First-principles data

V2Ni13 in P-1, (010) surface, 11.4 Å film by PET-OMat-S (machine-learned potential) -> surface energy 2.75 J m⁻²
(010) orthorhombic ordered Ta0.5Nb0.5W3 surface in Imm2, 4.5 Å film by HSE06 (remark: doubtful: it includes the strain energy of another functional's geometry) -> surface energy 3.42 J m⁻²
(110) chalcopyrite AgAlTe2 surface by r2SCAN+rVV10 -> surface energy 0.43 J m⁻²
(111) cubic intermetallic TiTaCo6 surface in Fm-3m, no spin by PBEsol -> surface energy 3.00 J m⁻²